Calculated properties

With PET-OMAD-S (machine-learned potential), we obtain for SrAg2Si2 in I4/mmm a unit cell volume (10 atoms) of 195.3 Å³ and a volume per atom of 19.53 Å³.

Calculations on InGa3As2Sb2 in P-4m2 with PBEsol yield a unit cell volume (8 atoms) of 215.8 Å³.

With r²SCAN, we obtain for Rb2CuMnCl6 in P-3m1 a unit cell volume of 255.6 Å³ and a number of atoms in the cell of 10.

Calculations on LiCuSe in P-6m2 with vdW-DF yield a unit cell volume (Z = 1) of 59.60 Å³.